DFT results

According to r2SCAN, Ni2CoSe4 (Imma) has a magnetic moment per atom of 0.0 μB per atom.
At the r2SCAN level, CsB4C2N3 (C2/c) shows a magnetic moment per atom of 0.0 μB per atom.
At the r2SCAN level, Cu2ZrRuO6 (P21, no. 4) shows a magnetic moment per atom of 0.0 μB per atom.
At the r2SCAN level, La2B3C2 (P2/m, no. 10) shows a magnetic moment per atom of 0.1 μB per atom.
According to r2SCAN, Nb3Ru (P4/mmm, no. 123) has a magnetic moment per atom of 0.0 μB per atom.
At the PBEsol level, CrSi2 (P4/mmm, no. 123) (remark: not the ground state) shows a magnetic moment per atom of 0.5 μB per atom.
At the r2SCAN level, Sr2Pt7O18 (P-1) shows a magnetic moment per atom of 0.1 μB per atom.
According to PBEsol, MnCr2GeS6 (R3, no. 146) (ordering with R3 symmetry, 38% of pairs unlike) has a magnetic moment per atom of 0.7 μB per atom.
According to r2SCAN, Ga5Ge2Bi (R-3m, no. 166) has a magnetic moment per atom of 0.0 μB per atom.
At the r2SCAN level, CePuH4 (P4/mmm, no. 123) shows a magnetic moment per atom of 0.0 μB per atom.
According to BLYP, Nb2Mn3Sn (R-3m) (on the lattice of Nb2Mn3Ge) has a magnetic moment per atom of 0.5 μB per atom.
At the r2SCAN level, Na2Li2NbO4 (P2/c, no. 13) shows a magnetic moment per atom of 0.0 μB per atom.
According to r2SCAN, TiAu2Zn3 (C2/m, no. 12) has a magnetic moment per atom of 0.0 μB per atom.
At the r2SCAN level, FeTh2S5 (C2/c, no. 15) shows a magnetic moment per atom of 0.0 μB per atom.
At the r2SCAN level, BaCuF6 (P-1, no. 2) shows a magnetic moment per atom of 0.0 μB per atom.
According to r²SCAN+U, Ca2MgFe(CO3)4 (P-1, no. 2) has a magnetic moment per atom of 0.2 μB per atom.
According to r2SCAN, HfBe (Cmcm, no. 63) has a magnetic moment per atom of 0.1 μB per atom.
According to r²SCAN+U, CaCr3(P2O7)2 (P21/c, no. 14) has a magnetic moment per atom of 0.0 μB per atom.
At the r2SCAN level, ThP2O7 (Cmcm, no. 63) shows a magnetic moment per atom of 0.0 μB per atom.
At the LDA+U+SOC level, PbCrF6 (R-3, no. 148) shows a magnetic moment per atom of 0.2 μB per atom.
According to r2SCAN, K3Hf4Ti8N16 (R3m) has a magnetic moment per atom of 0.0 μB per atom.
According to r2SCAN, Co2Hf2NbN5 (P21/m) (remark: the magnetic order is undecided) has a magnetic moment per atom of 0.0 μB per atom.
At the PBEsol+SOC level, FeIr3 (Pm-3m, no. 221) shows a magnetic moment per atom of 0.0 μB per atom.
At the HSE06 level, Bi2CrInO6 (R3) shows a magnetic moment per atom of 0.3 μB per atom.